Computed values

Q: What does r²SCAN+rVV10 give for C8H2CdCl2O4 [P21/c]?
A: The density of states effective mass of holes is 4.7 m₀, the effective valence band density of states (300 K) is 2.6e+20 per cm³ and the ΔE(VB1–VB2) is 0.00 eV.

Q: What does r²SCAN+rVV10 give for CaMg2Br6 [C2/m]?
A: The density of states effective mass of holes is 2.3 m₀, the effective valence band density of states (300 K) is 8.6e+19 per cm³ and the ΔE(VB1–VB2) is 0.13 eV.